Simulation summary

RPA+ on HSE06's orbitals gives Mg migration by the vacancy mechanism in Ga2O3 (β-phase, on Ga's site, paired with a vacancy of Ga, charge -4) (remark: The guest and the vacancy have formal charges of one sign, so they may repel, and be kept together only by the definition; this method missed its lab check) a ΔEm ([0 1 0] direction) of 1.96 eV.
r2SCAN meta-GGA gives diffusion of the Ta_Ti-V_Ti complex in titanium dioxide (TiO2) [I4_1/amd, #141] (anatase, triply negative) (remark: The r2SCAN search in 96 sites also met a path whose top is at only about 2.3 eV) a barrier to migration in the [1 0 0] direction of 2.76 eV, a highest saddle-point energy for solute jumps of 1.93 eV and an upper limit of the migration energy for three-dimensional diffusion of 3.18 eV.